IrPTe in Pbca by HSE06 => theoretical energy band gap 1.53 eV
Zr2SiAs3 in P-4m2 by r2SCAN => bulk modulus K 120 GPa